Computed values

## layered alpha-LiAlO2
an optimally tuned hybrid results
calculated Eg: 10.2 eV

## orthorhombic CaPtP2O7 (No. 74)
DFT-r2SCAN results
electric field gradient (EFG) Vzz at calcium nuclei: -4.29 ×10²¹ V/m²
asymmetry parameter of the electric field gradient at Ca: 0.13
magnitude of e²qQ/h at the Ca site: 4.23 MHz
max. NQR freq. (Ca): 0.905 MHz
electric field gradient (EFG) Vzz at phosphorus nuclei: 4.89 ×10²¹ V/m²
asymmetry parameter of the electric field gradient at P: 0.72

## monoclinic ScAs3O9 (No. 9)
DFT-r2SCAN results
electric field gradient (EFG) Vzz at scandium nuclei: 1.11 ×10²¹ V/m²
asymmetry parameter of the electric field gradient at Sc: 0.46
magnitude of e²qQ/h at the Sc site: 5.91 MHz
max. NQR freq. (Sc): 1.24 MHz

## monoclinic Ni4Au2Si7 (No. 12)
DFT-r2SCAN results
elastic modulus c11: 253 GPa
elastic modulus c12: 90.9 GPa
elastic modulus c13: 120 GPa
elastic modulus c22: 310 GPa
elastic modulus c23: 110 GPa
elastic modulus c33: 308 GPa

## Mg4Au2In5 (P2/m)
DFT-r2SCAN results
gold 5d occupation number per atom: 9.8
occupied Au 5d band center relative to the Fermi level: -5.32 eV
indium 5s occupation number per atom: 1.4
occupied In 5s band center relative to the Fermi level: -5.34 eV
indium 5p occupation number per atom: 2.5
occupied In 5p band center relative to the Fermi level: -3.13 eV

## (110)-oriented tetragonal Y2Ag surface (No. 139)
DFT-r2SCAN results
remark: on (110), next to Y
r2SCAN E_act for surface dissociation of CH4 (gas-phase initial state): 0.641 eV
ΔE‡_diss(CH4*, r²SCAN): 0.70 eV
r2SCAN transition-state energy for CH4 dissociation: 0.64 eV
adsorption energy ΔE_ads of CH4 dissociated into neighboring fragments, calculated with r2SCAN: -0.93 eV

## hcp Ru (P63/mmc)
MS2 results
C33: 717 GPa
C44: 208 GPa
C66: 214 GPa
experiment: C33 = 624.2 GPa (hcp, single crystal, 298 K, adiabatic), C44 = 189.2 GPa (hexagonal, single crystal, 293 K, ultrasonic), C66 = 187.4 GPa (hexagonal, single crystal, 298 K)

## tetragonal La5CS4 (No. 87)
DFT-r2SCAN results
free-carrier plasma frequency: 4.42 eV
root-mean-square Fermi velocity: 6.81 ×10⁵ m/s
interconnect figure of merit ρλ: 17.5 ×10⁻¹⁶ Ω m²
plasma frequency along the direction where it is lowest: 4.24 eV
max. plasma freq.: 4.77 eV
ρ × λ (best axis): 15.1 ×10⁻¹⁶ Ω m²

## hexagonal SrP (10-10) deposited on tetragonal Rb2HgO2 (001)
r2SCAN+rVV10 results
interface separation energy: 0.46 J m⁻²
shortest interatomic distance across the interface: 2.50 Å
interface dipole: 2.69 eV

## (001)-oriented orthorhombic ordered Sn0.25Ge0.75Te surface (No. 47), a half-occupied layer of SnTe termination above GeTe
r2SCAN+rVV10 results
surface energy: 0.5 J m⁻²

## wittichenite-type Cu3SbS3
HSE06 + spin-orbit coupling results
intrinsic Seebeck coefficient along the a axis at 900 K: -219 μV K⁻¹
Seebeck coefficient along b at zero doping and T = 900 K: -767 μV K⁻¹
intrinsic Seebeck coefficient along the c axis at 900 K: -425 μV K⁻¹

## cubic Ti6Sn2N (No. 225)
DFT-r2SCAN results
shear modulus μ: 38.8 GPa
tensile modulus: 106 GPa
Poisson's ratio: 0.37
density: 6.18 g/cc
bulk modulus (K): 138 GPa
universal anisotropy index A^U: 10

## MgHfNbC (P2/m), 1 + 1 superlattice
OFR2 results
electronic density of states near the Fermi level (within about 0.4 eV): 0.568 states/eV per atom

## tetragonal ZrRuPdGa (No. 119)
DFT-r2SCAN results
450 nm reflectance: 50 %
550 nm reflectance: 53 %
633 nm reflectance: 49 %
650 nm reflectance: 50 %

## orthorhombic CaLaPt2 (No. 38)
DFT-r2SCAN results
critical temperature Tc (Coulomb pseudopotential μ* = 0.10): 0.00 K
critical temperature Tc (Coulomb pseudopotential μ* = 0.16): 0.00 K

## monoclinic CuPdCl6 (No. 12)
r2SCAN+U+rVV10 results
E above hull: 24 meV atom⁻¹
density: 3.66 g/cc